{"compound": "(H3O)NO3·2H2O", "space_group": "P212121", "method": "r2SCAN+rVV10", "ΔEf [eV per atom]": -0.89}